Crystal	Symmetry	Functional	Result
TlSn2Te3	Immm	DFT (r2SCAN)	unit cell volume (Z = 2) 391.1 Å³
orthorhombic NaNiNpS3	Cmcm	DFT (r2SCAN)	unit cell volume (24 atoms) 511.7 Å³
hexagonal AlC2Hf4Se	P-6m2	PET-MAD-S 1.6 (machine-learned potential)	unit cell volume (Z = 1) 128.7 Å³
hexagonal Al2SeTe	P-6m2	DFT (LDA)	unit cell volume 434.8 Å³; number of formula units Z 4
hexagonal C2Lu2SnTa	P6_3/mmc	DFT (r2SCAN)	unit cell volume (Z = 2) 196.9 Å³; volume per atom 16.41 Å³
monoclinic BiBrCaS2	C2/m	PET-MAD-S 1.6+D3(BJ) (machine-learned potential)	unit cell volume (20 atoms) 538.9 Å³
rhombohedral Ga2SeY2	R-3m	PET-OMat-S (machine-learned potential)	unit cell volume (hexagonal axes, Z = 3) 338.2 Å³; volume per atom 22.54 Å³
BeAl2O4	Pnma	r2SCAN+rVV10	unit cell volume (Z = 4) 226.5 Å³
GeSbTe3	P21/m	r2SCAN+rVV10	unit cell volume (Z = 2) 303.5 Å³
tetragonal InNaSe2	I-42d	DFT-PBEsol	unit cell volume 479.2 Å³; number of atoms in the cell 16
tetragonal Al4Hf4Ir4Mn2NiPt	I-42m	MACE-MPA-0 (machine-learned potential)	unit cell volume 493.8 Å³; number of atoms in the cell 32; volume per atom 15.43 Å³
rhombohedral As3B4In3P4	R3m	HSE12s	unit cell volume (hexagonal axes) 727.1 Å³; number of atoms in the cell 42; volume per atom 17.31 Å³
tetragonal AgGaHg2Te4	I-42m	r2SCAN+rVV10	unit cell volume 518.1 Å³; number of atoms in the cell 16
tetragonal perovskite barium metatitanate	-	revPBE	unit cell volume (5 atoms) 68.47 Å³
orthorhombic H2INaS	Pmma	DFT (r2SCAN)	unit cell volume (Z = 2) 243.0 Å³
orthorhombic Hg2Ra9Se9	Cmcm	r2SCAN+rVV10	unit cell volume (80 atoms) 3042 Å³
trigonal AgGa2Pt2	P-3m1	DFT (r2SCAN)	unit cell volume (Z = 1) 85.78 Å³; volume per atom 17.16 Å³
Al3GaN2P2	P3m1	PET-OMAD-S (machine-learned potential)	unit cell volume (8 atoms) 121.7 Å³
tetragonal CuHPd	P4/nmm	DFT (r2SCAN)	unit cell volume (Z = 2) 59.46 Å³; volume per atom 9.910 Å³
LaCoSn	P4/nmm	MACE-MPA-0 (machine-learned potential)	unit cell volume (Z = 2) 144.6 Å³; volume per atom 24.10 Å³
orthorhombic Ge2N2O	Imm2	DFT-PBE	unit cell volume 142.5 Å³; number of atoms in the cell 10; volume per atom 14.25 Å³
perfluoromethane phase II	-	r2SCAN+D3(BJ)	unit cell volume 238.2 Å³; number of atoms in the cell 20
orthorhombic BGdSiW2	Cmcm	PBE+U	unit cell volume (Z = 4) 344.4 Å³
cubic SbV6Zn	Pm-3	DFT (r2SCAN)	unit cell volume 113.0 Å³; number of atoms in the cell 8